Computed values

formula	space group	method	result
SnTe2	P63/mmc	LDA	cell volume (Z = 2) 182.7 Å³; volume per atom 30.45 Å³
NiP	Pbca	r2SCAN+rVV10	cell volume (Z = 8) 198.2 Å³
V3CAs	Cmcm	N12	cell volume (Z = 4) 228.8 Å³; volume per atom 11.44 Å³
TiNiCu2	P4/nmm	GGA-PBEsol	cell volume (Z = 2) 97.94 Å³
BaGaGeH	P3m1	r²SCAN	cell volume 85.08 Å³; number of formula units Z 1; volume per atom 21.27 Å³
rhombohedral LaCuO3	-	GGA-PBEsol	cell volume (hexagonal axes, Z = 6) 338.8 Å³
LiPtCu	Cmmm	GGA-PBE	cell volume (12 atoms) 158.6 Å³
YFeC	P4/nmm	GGA-PBEsol	cell volume 86.09 Å³; number of formula units Z 2; volume per atom 14.35 Å³
ZrNb2N3	R32	r²SCAN	cell volume (hexagonal axes, 36 atoms) 398.8 Å³; volume per atom 11.08 Å³
ordered MgS0.25Te0.75	Pmm2	GGA-PBEsol	cell volume 242.0 Å³; number of atoms in the cell 8
Fe8Sb2O15	R32	r2SCAN+U	cell volume (hexagonal axes, 75 atoms) 936.8 Å³; volume per atom 12.49 Å³
In4S4TeSe	Imm2	r²SCAN	cell volume 634.9 Å³; number of formula units Z 2